Formula & Space group & Functional & Calculated least direct gap [eV] & Calculated band gap with spin-orbit coupling [eV] & Calculated least direct gap with spin-orbit coupling [eV] \\
\hline
La$_{2}$TiN$_{3}$H & Immm, No. 71 & HSE06 & 0.88 & 0.87 & 0.87 \\